Compound & Symmetry & Functional & Result \\
\hline
Sc$_{2}$Rh$_{4}$Pd$_{2}$B & I4/mmm, no. 139 & r2SCAN & ε$_{2}$ at 3 eV excluding the intraband (Drude) term 20; ε$_{2}$ at 5 eV excluding the intraband (Drude) term 8.6 \\
BaAu$_{2}$SnSe$_{4}$ & I222, no. 23 & r²SCAN+rVV10 & hole effective mass along b 0.28 m_e; c-axis hole effective mass 0.52 m_e; hole eff. mass (a direction) 1.8 m_e \\